We ran PBEsol on Fe2Se6Sr [P-31m, #162] and found that its unit cell volume (Z = 1) is 202.6 Å³.